Calculated properties

Sr3Bi2O (#63); r2SCAN+D3(BJ); heat of formation -1.68 eV atom⁻¹
RuPd2Pt (#99); r2SCAN; ρλ along the worst axis 10.2 ×10⁻¹⁶ Ω m²
half-Heusler lithium zinc arsenide, neutral missing arsenic atom, 48 atoms per supercell; rev-vdW-DF2 (remark: doubtful); net spin magnetization integrated over the cell 0.331 Bohr magnetons; largest atomic spin magnetic moment 0.015 Bohr magnetons
Y2MnRe3Al4C2 (#69); HSE06 (remark: doubtful: it includes the strain energy of another functional's geometry); heat of formation -0.29 eV atom⁻¹
TiNb2C2 (#15), substitutional phosphorus impurity at the carbon site, 1 in every 12 substituted; SevenNet-0 (machine-learned potential); energy of substitution 0.48 eV
Mg3La3Cu3As5P (#157); vdW-DF2; directional harmonic mean hole mass ⟨1/mh*⟩⁻¹ 0.378 m0
HfVO4 (#12); r2SCAN; elastic shear modulus 53 GPa; modulus of elasticity in tension 142 GPa
ordered SnS1.5Te0.5 (#156); HSE06+D3(BJ); calculated energy band gap 0.00 eV